DFT results

Al5P3Se3 (No. 25)
functional: r2SCAN
elastic constant (C11): 132 GPa
elastic constant (C12): 16.9 GPa
elastic constant (C13): 42.8 GPa
elastic constant (C22): 121 GPa
elastic constant (C23): 40.5 GPa
elastic constant (C33): 92.7 GPa

layered LiCoO2 (R-3m)
functional: HSEsol
elastic constant C33: 257 GPa
elastic constant C44: 69.4 GPa
elastic constant C66: 162 GPa

Fm-3m CaTe(100) on Fm-3m CrN(100)
functional: r2SCAN+rVV10
work of separation: 0.73 J/m²
shortest distance across: 2.58 Å
interface dipole: -0.27 eV

CGeSi4 (No. 156)
functional: PET-OMAD-S (machine-learned potential)
elastic constant C44: 50.25 GPa
Poisson's ratio (Hill average): 0.269
Vickers hardness (empirical estimate): 8.310 GPa
longitudinal speed of sound in a polycrystal: 7.338 km/s
transverse speed of sound in a polycrystal: 4.125 km/s
elastic Debye temperature: 533.0 K

P2TeS8 (No. 12)
functional: r2SCAN+rVV10
volume: 26 Å³ per atom

Ru2As3 (No. 12)
functional: r2SCAN
mean Bader charge (Ru): 0.03 e
mean Bader charge (As): -0.02 e

As9Se4S2 (P-1)
functional: r2SCAN+rVV10
remark: doubtful: it includes the strain energy of another functional's geometry
formation energy: 0.0 eV per atom

Mg3Rh2Ag (No. 65)
functional: r2SCAN
electrons per atom (filled shells, Rh 4d): 8.9
band centre from the Fermi level (filled shells, Rh 4d): -1.94 eV
electrons per atom (filled shells, Ag 4d): 9.9
band centre from the Fermi level (filled shells, Ag 4d): -5.55 eV

SrPb5S6 (C2/m)
functional: r2SCAN+rVV10
mean Bader charge (Sr): 1.52 e
mean Bader charge (Pb): 1.05 e
mean Bader charge (S): -1.13 e

gallium monophosphide (GaP), hydrogen interstitial adjacent to silicon replacing gallium
functional: HSE06
binding energy (positive if they attract) (Fermi level at the valence band's top): -0.31 eV
binding energy (positive if they attract) (Fermi level at mid-gap): 0.76 eV
binding energy (positive if they attract) (Fermi level at the conduction band's bottom): 1.11 eV
binding energy (positive if they attract) (between neutral defects): 2.39 eV

NaCuRe2O8 (C2/m)
functional: HSE06
calculated band gap: 2.1 eV

BaBiBS4 (No. 12), nitrogen replacing sulfur, site 8j at 0.14 0.25 0.57
functional: r2SCAN with HSE06 band edges
remark: further charges may be stable
zero phonon line (electron capture at charge 0): 1.98 eV
relaxation energy (electron capture at charge 0): 1.02 eV
mean phonon energy (electron capture at charge 0): 47 meV
classical barrier to nonradiative capture (electron capture at charge 0): 0.23 eV
emission peak if radiative (electron capture at charge 0): 0.96 eV
emission width at 300 K (electron capture at charge 0): 0.61 eV